Calculated properties

monoclinic Sc3Au4Si2 in #12
functional: DFT (r2SCAN)
field gradient Vzz (Si): 3.31 ×10²¹ V/m²
field gradient's asymmetry (Si): 0.29

RbYZnS3 in Cmcm
functional: r2SCAN+rVV10
field gradient Vzz (Zn): -4.67 ×10²¹ V/m²
field gradient's asymmetry (Zn): 0.13
quadrupole coupling size (Zn): 13.8 MHz
highest NQR line (Zn): 4.12 MHz

orthorhombic TaRh6Ga5 in #65
functional: DFT (r2SCAN)
field gradient Vzz (Ta): -4.52 ×10²¹ V/m²
field gradient's asymmetry (Ta): 0.43
quadrupole coupling size (Ta): 346 MHz
highest NQR line (Ta): 72.8 MHz

RaNiF4 in Cmc21
functional: r2SCAN+U
field gradient Vzz (Ra): 16.6 ×10²¹ V/m²
field gradient's asymmetry (Ra): 0.05
field gradient Vzz (Ni): 5.67 ×10²¹ V/m²
field gradient's asymmetry (Ni): 0.08
quadrupole coupling size (Ni): 22.2 MHz
highest NQR line (Ni): 11.1 MHz